{"compound": "orthorhombic BaF2", "system": "fluorine self-interstitial (F_i)", "method": "HSE06 hybrid DFT", "trap depth Ec − Et (+/0) [eV]": 8.54, "trap level Et − Ev (0/−) [eV]": 2.09, "trap depth Ec − Et (0/−) [eV]": 7.03}